compound, space group, method, result
Sc6RuRh, I4/mmm, DFT-r2SCAN, interband imaginary permittivity ε″ at 0.5 eV 70; interband imaginary permittivity ε″ at 0.75 eV 57; interband imaginary permittivity ε″ at 1 eV 34; interband imaginary permittivity ε″ at 1.25 eV 22; interband imaginary permittivity ε″ at 1.5 eV 16; interband imaginary permittivity ε″ at 2 eV 13
AgCu2TeSe4, I-42m, r2SCAN+rVV10, interband imaginary permittivity ε″ at 3 eV 6.1; interband imaginary permittivity ε″ at 5 eV 6.0
Ba2Zn3In5, P-4m2, DFT-r2SCAN, interband imaginary permittivity ε″ at 0.5 eV 69; interband imaginary permittivity ε″ at 0.75 eV 30; interband imaginary permittivity ε″ at 1 eV 22; interband imaginary permittivity ε″ at 1.25 eV 18; interband imaginary permittivity ε″ at 1.5 eV 26; interband imaginary permittivity ε″ at 2 eV 21
La₂NiAgZn, P2₁/m, DFT-r2SCAN, interband imaginary permittivity ε″ at 0.5 eV 84; interband imaginary permittivity ε″ at 0.75 eV 55; interband imaginary permittivity ε″ at 1 eV 41; interband imaginary permittivity ε″ at 1.25 eV 29; interband imaginary permittivity ε″ at 1.5 eV 23; interband imaginary permittivity ε″ at 2 eV 18
TiPd₄Al, C2/m, DFT-r2SCAN, interband imaginary permittivity ε″ at 3 eV 17; interband imaginary permittivity ε″ at 5 eV 6.9
CaPd₃Au₂, P6/mmm, DFT-r2SCAN, interband imaginary permittivity ε″ at 3 eV 9.6; interband imaginary permittivity ε″ at 5 eV 4.5
URu₄B₄, I4₁/acd, DFT-r2SCAN, interband imaginary permittivity ε″ at 0.5 eV 54; interband imaginary permittivity ε″ at 0.75 eV 32; interband imaginary permittivity ε″ at 1 eV 38; interband imaginary permittivity ε″ at 1.25 eV 42; interband imaginary permittivity ε″ at 1.5 eV 38; interband imaginary permittivity ε″ at 2 eV 31
PdAuGa₂, P2₁/m, DFT-r2SCAN, interband imaginary permittivity ε″ at 0.5 eV 60; interband imaginary permittivity ε″ at 0.75 eV 39; interband imaginary permittivity ε″ at 1 eV 31; interband imaginary permittivity ε″ at 1.25 eV 23; interband imaginary permittivity ε″ at 1.5 eV 27; interband imaginary permittivity ε″ at 2 eV 28
Hf₂Ni₃Cu₂, C2/m, DFT-r2SCAN, interband imaginary permittivity ε″ at 0.5 eV 91; interband imaginary permittivity ε″ at 0.75 eV 64; interband imaginary permittivity ε″ at 1 eV 42; interband imaginary permittivity ε″ at 1.25 eV 31; interband imaginary permittivity ε″ at 1.5 eV 26; interband imaginary permittivity ε″ at 2 eV 17
TmAlSi, Cmcm, DFT-r2SCAN, interband imaginary permittivity ε″ at 3 eV 21; interband imaginary permittivity ε″ at 5 eV 10
In₁₂GeBi₃, P4/mmm, DFT-r2SCAN, interband imaginary permittivity ε″ at 3 eV 9.7; interband imaginary permittivity ε″ at 5 eV 1.7
YPt₃Ga₂, P6₃/mmc, DFT-r2SCAN, interband imaginary permittivity ε″ at 3 eV 11; interband imaginary permittivity ε″ at 5 eV 8.2